Ca3Fe2Si3O12 (Ia-3d) / B3LYP / computed minimum direct band gap 3.85 eV
CsKNa2Te2 (#99) / DFT-PBEsol (remark: without LO-TO splitting) / highest Γ-point phonon frequency 182 cm⁻¹
C18H14FNO3S (#2) / r2SCAN+rVV10 / volume per atom 9.9 Å³/atom
Ni2CuZn (P4/mmm) / DFT-r2SCAN / lightness in the CIE L*a*b* color space 81 / CIELAB a* 1 / CIE 1976 b* coordinate 3 / C* 3
Sr2AgCuO4 (#123) / HSE06 with spin–orbit coupling / intrinsic a-axis thermopower at 300 K 16 uV/K / intrinsic a-axis thermopower at 600 K 30 uV/K / intrinsic a-axis thermopower at 900 K 39 uV/K / undoped c-axis Seebeck coefficient at 300 K -19 uV/K / undoped c-axis Seebeck coefficient at 600 K -34 uV/K / undoped c-axis Seebeck coefficient at 900 K -42 uV/K
Mn4ZnAlC2 (#187) / DFT-r2SCAN / Mn 3d projected DOS at the Fermi level (states/eV per Mn atom) 0.56 / Zn 3d projected DOS at the Fermi level (states/eV per Zn atom) 0.010 / Al 3p projected DOS at the Fermi level (states/eV per Al atom) 0.14 / C 2p projected DOS at the Fermi level (states/eV per C atom) 0.083
Ca4Sb6O19 (#197) / DFT-r2SCAN / density of states effective mass for electrons 0.40 m0 / effective density of states in the conduction band at 300 K 6.4e+18 per cm³ / CB1–CB2 separation 2.18 eV / effective mass of a hole (m*h) 3.5 m0 / hole DOS effective mass 2.9 m0 / effective density of states at the valence band edge at 300 K 1.2e+20 per cm³
Sc2RuIn (P4/mmm), (101) surface, ending in half a plane of In over Sc / DFT-r2SCAN / vacuum work function 3.50 eV
Ta8Si (I4/mmm) / DFT-HSE06 / N(E) within ~0.2 eV of EF 0.609 states/eV per atom
Ga2Te2S (#9) / r2SCAN+rVV10 / E_f -0.50 eV/atom
MgTi2O5(110) (Cmcm)/SrCO3(101) (Pnma) interface / r2SCAN+rVV10 / interfacial work of separation 0.773 J m-2 / shortest nearest-neighbour distance across the interface 1.99 angstrom / dipole potential step across the interface 0.199 eV
ZnUO4 (P21/c) / r2SCANh / E_f -2.75 eV/atom
zircon-type terbium arsenate, electrons in the conduction band / r2SCAN with spin–orbit coupling / largest ratio of power factor to scattering time at 900 K with a thermopower of at least 100 μV/K in magnitude 14 ×10¹⁰ W/(m K² s)
MgHfZrAg (#99) / DFT-PBEsol / volume per atom 20.4 Å³/atom
Ca2ZnRuO6 (#12) / DFT-r2SCAN / Drude plasma frequency 1.25 eV / root-mean-square Fermi velocity 1.23 ×10⁵ m/s / product of resistivity and mean free path 41.4 ×10⁻¹⁶ Ω m² / minimum unscreened plasma frequency 1.15 eV / ħω_p (max) 1.33 eV / product of resistivity and electron mean free path along the most favourable axis 35.7 ×10⁻¹⁶ Ω m²
KSrNpO4 (#107) / DFT-r2SCAN / energy above the ground-state hull 47 meV per atom / energy of cohesion 5.60 eV/atom / D_calc 5.86 g/cm3 / spin-orbit-corrected formation energy per atom -3.000 eV/atom
La5AgTe4 (#71) / r2SCAN+rVV10 / real part of the dielectric function at 633 nm 0.70 / imaginary part of the dielectric function at 633 nm 4.0
a-In2O3–Ga2O3–ZnO–SnO2 (62.4 mol% In2O3, 8.5 mol% Ga2O3, 15.4 mol% ZnO, 13.7 mol% SnO2) / r2SCAN with HSE06's shift (remark: a learned potential made the glass) / refractive index n at λ = 633 nm 2.124
sodium europium molybdate (#82) / DFT-r2SCAN / E_f -2.48 eV/atom
CaBi2(O2)(PO4)2 (#43) / DFT-r2SCAN / 6s orbital population per Bi atom (occupied states) 1.9 / normalized first moment of the occupied Bi 6s projected density of states about the VBM -9.02 eV / 6p orbital population per Bi atom (occupied states) 1.2 / normalized first moment of the occupied Bi 6p projected density of states about the VBM -5.37 eV / 3p orbital population per P atom (occupied states) 1.0 / normalized first moment of the occupied P 3p projected density of states about the VBM -6.21 eV
gallium(III) telluride (#44) / r2SCAN+rVV10 and r2SCAN / highest thickness-shear piezoelectric coupling K² 1.2 % / maximum e31,f 0.10 C/m² / max. energy harvesting FoM 0.09 GPa
Ni2Si(101) (Pnma)/SrMg2As2(0001) (P-3m1) interface / r2SCAN+rVV10 / shortest nearest-neighbour distance across the interface 2.42 angstrom / dipole potential step across the interface 1.82 eV
Pa2IBr8 (#12) / r2SCAN+rVV10 / energy above the ground-state hull 80 meV per atom / energy of cohesion 3.94 eV/atom / D_calc 4.57 g/cm3 / spin-orbit-corrected formation energy per atom -1.490 eV/atom
TaWAu8 (#65) / PET-OMAD-S (machine-learned potential) / lowest Γ-point phonon frequency excluding acoustic modes (imaginary reported as negative) 46.86 cm⁻¹